{"formula": "LiSrLaHf3O9", "sg": "P3m1", "xc": "PBE", "unit cell volume [Å³]": 211.3, "number of atoms in the cell": 15, "volume per atom [Å³]": 14.09}
{"formula": "CdO2Sn", "sg": "#99", "xc": "PET-OMAD-S+D3(BJ) (machine-learned potential)", "unit cell volume (4 atoms) [Å³]": 61.41}
{"formula": "Al2Cu5Ni", "sg": "#166", "xc": "PBE", "unit cell volume (hexagonal axes, 24 atoms) [Å³]": 293.0}
{"formula": "AlC2MgTi6", "sg": "#123", "xc": "r2SCAN", "unit cell volume (Z = 1) [Å³]": 148.7}
{"formula": "L12 Ag3Au", "sg": "#221", "xc": "LDA", "unit cell volume (Z = 1) [Å³]": 64.76}
{"formula": "Ag2CuSn2", "sg": "#69", "xc": "r2SCAN+D3(BJ)", "unit cell volume [Å³]": 391.8, "number of atoms in the cell": 20}
{"formula": "Br3INa4O12", "sg": "#146", "xc": "MACE-MPA-0 (machine-learned potential)", "unit cell volume (hexagonal axes, 60 atoms) [Å³]": 972.1}
{"formula": "In2MgTe4", "sg": "#40", "xc": "PBEsol", "unit cell volume [Å³]": 969.0, "number of formula units Z": 4}